Computed values

According to r2SCAN+rVV10, SrNdAuTe$_3$ [Cmcm] (remark: 4f levels left out) has an E$_{hull}$ of 30 meV/atom, a mass per unit volume of 7.19 g cm⁻³ and a formation energy per atom including spin-orbit coupling of -1.389 eV per atom.

At the r2SCAN+rVV10 level, C$_{24}$H$_{22}$O$_4$ [P$\bar{1}$] shows an E$_{hull}$ of 185 meV/atom, a cohesion energy of 5.12 eV per atom and a mass per unit volume of 1.43 g cm⁻³.

At the r2SCAN+U+rVV10 level, MgNiI$_4$ [P2/m] shows an E$_{hull}$ of 15 meV/atom, a mass per unit volume of 5.09 g cm⁻³ and a formation energy per atom including spin-orbit coupling of -0.721 eV per atom.

At the r2SCAN level, KCaHF$_2$ [P4/mmm] shows an E$_{hull}$ of 40 meV/atom, a cohesion energy of 4.03 eV per atom and a mass per unit volume of 2.27 g cm⁻³.

At the r2SCAN+U level, CuCrAsO6 [P42nm] shows an E$_{hull}$ of 96 meV/atom and a mass per unit volume of 5.64 g cm⁻³.

At the r2SCAN+rVV10 level, Na$_3$Ce$_2$YSe$_6$ [C2/m] shows an E$_{hull}$ of 3 meV/atom, a cohesion energy of 4.68 eV per atom and a mass per unit volume of 4.73 g cm⁻³.

When N2O (solid, Pa-3) is measured, the density is 1.605 g/cm³ (78 K). According to r2SCAN+rVV10, N2O [Pnma] has an E$_{hull}$ of 194 meV/atom, a cohesion energy of 4.09 eV per atom and a mass per unit volume of 1.68 g cm⁻³.

At the r2SCAN level, Ba$_2$CuWO$_6$ [I4/mmm] shows an E$_{hull}$ of 12 meV/atom, a cohesion energy of 5.80 eV per atom, a mass per unit volume of 7.61 g cm⁻³ and a formation energy per atom including spin-orbit coupling of -2.498 eV per atom.

According to r2SCAN, BaSr$_3$Zr$_4$O$_{12}$ [Pm] has an E$_{hull}$ of 9 meV/atom, a cohesion energy of 6.80 eV per atom and a mass per unit volume of 5.62 g cm⁻³.

According to r2SCAN+rVV10, Sr$_5$Bi$_2$Sb$_2$ [Cmce] has an E$_{hull}$ of 8 meV/atom, a cohesion energy of 3.44 eV per atom, a mass per unit volume of 5.61 g cm⁻³ and a formation energy per atom including spin-orbit coupling of -1.159 eV per atom.

According to r2SCAN+U, CsMnO2 [C2/c] has an E$_{hull}$ of 59 meV/atom and a mass per unit volume of 3.87 g cm⁻³.

According to r2SCAN+U, Fe3Pu(BO3)4 [C2] has an E$_{hull}$ of 20 meV/atom and a mass per unit volume of 5.27 g cm⁻³.

At the r2SCAN+U level, the actinium iron tin oxide Ac2FeSnO6 [#14] shows an E$_{hull}$ of 3 meV/atom, a mass per unit volume of 8.65 g cm⁻³ and a formation energy per atom including spin-orbit coupling of -2.824 eV per atom.

At the r2SCAN level, La$_5$Tc$_2$O$_{12}$ [C2/m] shows an E$_{hull}$ of 0.0 meV/atom, a cohesion energy of 6.57 eV per atom and a mass per unit volume of 6.23 g cm⁻³.

At the r2SCAN+U level, BaFe$_2$(P$_2$O$_7$)$_2$ [P$\bar{1}$] shows an E$_{hull}$ of 0.0 meV/atom and a mass per unit volume of 3.49 g cm⁻³.

At the r2SCAN level, K$_2$CdHfS$_4$ [P2/m] shows an E$_{hull}$ of 21 meV/atom, a cohesion energy of 4.09 eV per atom, a mass per unit volume of 4.32 g cm⁻³ and a formation energy per atom including spin-orbit coupling of -1.471 eV per atom.

At the r2SCAN+U level, YCoF$_5$ [C2/c] shows an E$_{hull}$ of 67 meV/atom and a mass per unit volume of 3.93 g cm⁻³.

At the r2SCAN+U level, K$_2$VO(P$_2$O$_7$) [P4bm] shows an E$_{hull}$ of 2 meV/atom and a mass per unit volume of 2.85 g cm⁻³.

At the r2SCAN+U level, CoFeAlO$_4$ [P4$_1$] shows an E$_{hull}$ of 20 meV/atom and a mass per unit volume of 4.89 g cm⁻³.

At the r2SCAN level, Na$_4$U$_3$ZrN$_8$ [R$\bar{3}$m] shows an E$_{hull}$ of 6 meV/atom, a cohesion energy of 5.32 eV per atom, a mass per unit volume of 7.25 g cm⁻³ and a formation energy per atom including spin-orbit coupling of -1.316 eV per atom.

At the r2SCAN level, Cs$_2$NaVO$_4$ [P2$_1$/m] shows an E$_{hull}$ of 0.0 meV/atom, a cohesion energy of 4.69 eV per atom and a mass per unit volume of 4.32 g cm⁻³.

At the r2SCAN+rVV10 level, AsHSe$_2$ [P$\bar{1}$] shows an E$_{hull}$ of 41 meV/atom, a cohesion energy of 2.75 eV per atom and a mass per unit volume of 4.38 g cm⁻³.

According to r2SCAN+rVV10, Cs$_4$RbBr$_5$ [Immm] has an E$_{hull}$ of 38 meV/atom, a cohesion energy of 3.14 eV per atom and a mass per unit volume of 3.69 g cm⁻³.

According to r2SCAN, BaCuO$_2$Cl [Cmcm] has an E$_{hull}$ of 0.0 meV/atom, a cohesion energy of 4.51 eV per atom and a mass per unit volume of 4.33 g cm⁻³.